Simulation summary

[r2SCAN] NaAlTiO4 in P-6: volume of the conventional unit cell (Z = 3) = 205.6 Å³, volume per atom = 9.790 Å³
[r2SCAN+rVV10] tetragonal LaSbZr in #139: volume of the conventional unit cell (Z = 4) = 335.3 Å³
[r2SCAN] cubic BiO6Y3 in #206: volume of the conventional unit cell (80 atoms) = 1237 Å³
[r2SCAN] Y5Pd2Au in I4/mcm: volume of the conventional unit cell (32 atoms) = 796.5 Å³, volume per atom = 24.89 Å³
[MACE-MPA-0+D3(BJ) (machine-learned potential)] trigonal Ca2SrTe3 in #164: volume of the conventional unit cell (Z = 1) = 196.6 Å³
[r2SCAN] orthorhombic CsFRb2Se in #33: volume of the conventional unit cell (20 atoms) = 677.8 Å³
[r2SCAN+rVV10] rhombohedral Ag2Br6CsY in #146: volume of the conventional unit cell (hexagonal axes) = 953.1 Å³, number of formula units Z = 3
[r2SCAN] monoclinic KNO3Os in #9: volume of the conventional unit cell = 416.4 Å³, number of formula units Z = 4
[revTPSS] cyclohexasulfur (S) (remark: it relaxed far from the starting structure): volume of the conventional unit cell (hexagonal axes) = 658.1 Å³, number of atoms in the cell = 18
[LDA] trigonal O2Sn in #154: volume of the conventional unit cell = 132.0 Å³, number of formula units Z = 3
[r2SCAN] rock-salt MgS: volume of the conventional unit cell (8 atoms) = 140.2 Å³
[PBEsol] trigonal Au2In2Sb in #164: volume of the conventional unit cell (Z = 1) = 117.6 Å³, volume per atom = 23.52 Å³
[r2SCAN] orthorhombic GeSnY in #63: volume of the conventional unit cell (Z = 4) = 286.9 Å³, volume per atom = 23.91 Å³
[r2SCAN] orthorhombic BaMnO2 in #33: volume of the conventional unit cell = 280.8 Å³, number of atoms in the cell = 16
[PET-OMATPES (a learned potential that was trained on r2SCAN), at its own relaxed structure and not DFT's] alpha-B4CaO7: volume of the conventional unit cell = 948.5 Å³, number of atoms in the cell = 96
[r2SCAN] Cu2GaAl in C2/m: volume of the conventional unit cell = 106.9 Å³, number of atoms in the cell = 8
[r2SCAN+D3(BJ)] monoclinic BrClCu in #11 (remark: doubtful): volume of the conventional unit cell (6 atoms) = 140.6 Å³
[r2SCAN] hexagonal F6K2Ti in #186: volume of the conventional unit cell (Z = 2) = 268.0 Å³
[r2SCAN+rVV10] cubic F4Ge in #217: volume of the conventional unit cell = 146.0 Å³, number of formula units Z = 2
[r2SCAN] triclinic Cl6LaY in #2: volume of the conventional unit cell = 411.5 Å³, number of atoms in the cell = 16
[r2SCAN] monoclinic BeCdHgS4Zn in #8: volume of the conventional unit cell (16 atoms) = 333.7 Å³
[PBEsol] AuPd4 in I4/mmm: volume of the conventional unit cell = 150.3 Å³, number of atoms in the cell = 10
[PBEsol] tetragonal BSb in #136: volume of the conventional unit cell = 150.2 Å³, number of formula units Z = 4, volume per atom = 18.77 Å³
[r2SCAN] Li4Cu6PS5 in P-6m2: volume of the conventional unit cell = 249.4 Å³, number of atoms in the cell = 16, volume per atom = 15.59 Å³
[r2SCAN] orthorhombic Hf6NSb2 in #18: volume of the conventional unit cell = 370.8 Å³, number of formula units Z = 2, volume per atom = 20.60 Å³
[r2SCAN] orthorhombic In4LaPt in #63: volume of the conventional unit cell (Z = 4) = 579.1 Å³, volume per atom = 24.13 Å³
[RPBE] tetragonal AlNb in #141: volume of the conventional unit cell (Z = 4) = 137.5 Å³
[mBEEF] orthorhombic MgPbS3Sn in #44: volume of the conventional unit cell = 279.2 Å³, number of formula units Z = 2, volume per atom = 23.27 Å³
[rev-vdW-DF2] 3R-MoS2: volume of the conventional unit cell (hexagonal axes, Z = 3) = 160.0 Å³, volume per atom = 17.78 Å³
[PET-MAD-S 1.6 (machine-learned potential)] monoclinic C2Se2Zn in #7: volume of the conventional unit cell = 157.5 Å³, number of atoms in the cell = 10
[r2SCAN] CaMgFeTe3 in Cc: volume of the conventional unit cell = 838.1 Å³, number of atoms in the cell = 24
[r2SCAN] tetragonal AuIr2Zn3 in #123: volume of the conventional unit cell = 84.96 Å³, number of formula units Z = 1